DFT results

crystal, symmetry, theory, total spin moment [μB per formula unit]
InAlSbAs, R3m, r²SCAN+rVV10, 0.00